DFT results

Q: What does r²SCAN give for L12 Pd3Sn (Pm-3m)?
A: The isochoric heat capacity (50 K) is 40.8 J/(mol K), the isochoric heat capacity (100 K) is 75.6 J/(mol K), the isochoric heat capacity (200 K) is 92.8 J/(mol K), the isochoric heat capacity (298 K) is 96.4 J/(mol K), the isochoric heat capacity (600 K) is 98.8 J/(mol K) and the isochoric heat capacity (1000 K) is 99.6 J/(mol K).

Task: estimate the PBEsol+DMFT result for NbRuO4 (Pmn21) (2 + 2 superlattice).
Answer: electronic heat capacity coefficient γ 11.376 mJ/(mol K²)

Q: What does r²SCAN give for Sc<sub>4</sub>RhGa<sub>3</sub> (Pmm2)?
A: The energy above hull is 49 meV/atom, the cohesive energy is 4.49 eV/atom, the states at Fermi level is 0.61 per eV per atom, the unenhanced Sommerfeld coefficient is 11.60 mJ/(mol K²) and the density is 5.37 g/cm³.

Task: estimate the r²SCAN result for ZrTi<sub>5</sub>C<sub>3</sub> (C2/m).
Answer: energy above hull 71 meV/atom, cohesive energy 6.45 eV/atom, states at Fermi level 0.60 per eV per atom, unenhanced Sommerfeld coefficient 12.78 mJ/(mol K²) and density 4.88 g/cm³

Q: What does r2SCAN+rVV10 give for NaNdSe<sub>2</sub> (R-3m)?
A: The isochoric heat capacity (50 K) is 38.8 J/(mol K), the isochoric heat capacity (100 K) is 75.2 J/(mol K), the isochoric heat capacity (200 K) is 92.4 J/(mol K), the isochoric heat capacity (298 K) is 96.4 J/(mol K), the isochoric heat capacity (600 K) is 98.8 J/(mol K) and the isochoric heat capacity (1000 K) is 99.6 J/(mol K).

Q: What does r²SCAN give for Y4Pd5Pt (C2/m)?
A: The energy above hull is 53 meV/atom, the cohesive energy is 5.23 eV/atom, the states at Fermi level is 0.45 per eV per atom, the unenhanced Sommerfeld coefficient is 10.6 mJ/(mol K²), the density is 8.83 g/cm³ and the formation energy with spin-orbit coupling is -0.951 eV/atom.

Q: What does harmonic phonons (r2SCAN, with PBEsol's Born charges) give for LiGdTe<sub>2</sub> (P3m1)?
A: The ratio of the lowest phonon gap's upper edge to its lower (1 if there is no gap) by r2SCAN is 1.36, the zero-point energy by r2SCAN is 24.7 meV per atom, the vibrational entropy at 298 K by r2SCAN is 165.6 J/(mol K), the harmonic heat capacity at 298 K by r2SCAN is 95.2 J/(mol K) and the harmonic heat capacity per volume at 298 K by r2SCAN is 1.23 MJ/(m³·K).

Task: estimate the r²SCAN result for Mn2Ga9 (P21/c).
Answer: energy above hull 103 meV/atom, cohesive energy 2.93 eV/atom, states at Fermi level 0.32 per eV per atom, unenhanced Sommerfeld coefficient 8.1 mJ/(mol K²) and density 6.58 g/cm³

Task: estimate the PBEsol+DMFT result for IrRh<sub>2</sub>Pt (I-4m2).
Answer: electronic heat capacity coefficient γ 13.144 mJ/(mol K²)

Q: What does r²SCAN give for Fe3Sn with Pb on 1 of 6 Sn sites?
A: The volume change on forming from the elements is -9.68 %, the heat of formation is 0.0749 eV/atom and the energy above competing phases is 0.0749 eV/atom.

Q: What does r²SCAN give for non-crystalline molybdenum-tantalum (59 at.% Mo and 41 at.% Ta) (remark: a learned potential made the glass)?
A: The states at Fermi level is 0.83 per eV per atom and the bare Sommerfeld coefficient is 2.4 ×10⁻⁴ k_B/K per atom.

Q: What does r²SCAN give for Mg<sub>6</sub>PdPt<sub>5</sub> (Cmmm)?
A: The energy above hull is 1 meV/atom, the cohesive energy is 4.45 eV/atom, the states at Fermi level is 0.20 per eV per atom, the unenhanced Sommerfeld coefficient is 5.6 mJ/(mol K²), the density is 10.98 g/cm³ and the formation energy with spin-orbit coupling is -0.848 eV/atom.

Q: What does r²SCAN give for RhCu2Zn4 (Cmmm)?
A: The energy above hull is 80 meV/atom, the cohesive energy is 2.91 eV/atom, the states at Fermi level is 0.35 per eV per atom, the unenhanced Sommerfeld coefficient is 5.67 mJ/(mol K²) and the density is 8.34 g/cm³.

Task: estimate the r²SCAN result for Co<sub>2</sub>RhAl<sub>3</sub> (P4/mmm).
Answer: energy above hull 8 meV/atom, cohesive energy 5.02 eV/atom, states at Fermi level 0.21 per eV per atom, unenhanced Sommerfeld coefficient 3.00 mJ/(mol K²) and density 6.95 g/cm³

Task: estimate the r²SCAN result for Pu<sub>2</sub>TeF<sub>4</sub> (R-3m).
Answer: energy above hull 13 meV/atom, cohesive energy 5.28 eV/atom, states at Fermi level 0.11 per eV per atom, unenhanced Sommerfeld coefficient 1.82 mJ/(mol K²), density 9.58 g/cm³ and formation energy with spin-orbit coupling -3.486 eV/atom

Task: estimate the PBEsol+DMFT result for CdFe3N4 (Pc).
Answer: electronic heat capacity coefficient γ 20.672 mJ/(mol K²)